PBEsol predicts that trigonal WCrN$_{2}$ in P3m1 (remark: another spin order may be lower) has a total spin moment per formula unit of 1.79 μB.